Computed values

## ZnRh$_{2}$Co in P4/mmm, No. 123
r²SCAN results
volumetric mass density: 10.38 g/cm3
energy above the convex hull of competing phases: 15 meV/atom

## Mn3Ga2O8 in C2/m
r2SCAN+U results
volumetric mass density: 4.85 g/cm3
energy above the convex hull of competing phases: 12 meV/atom

## InAuAgBa$_{2}$ in Pmmm, No. 47, (1,1) superlattice
r²SCAN results
volumetric mass density: 7.383 g/cm3
avg. NN distance r$_{NN}$: 3.157 angstrom
length of lattice vector a: 4.819 angstrom
b lattice parameter: 6.533 angstrom
unit-cell edge length c: 9.921 angstrom
average distance from Ag to its 10 nearest neighbors: 3.353 angstrom

## RhCr$_{8}$ in I4/mmm, No. 139
r²SCAN results
volumetric mass density: 7.25 g/cm3
energy above the convex hull of competing phases: 54 meV/atom
cohesive energy E$_{c}$: 3.68 eV atom⁻¹
DOS at the Fermi level: 0.64 per eV per atom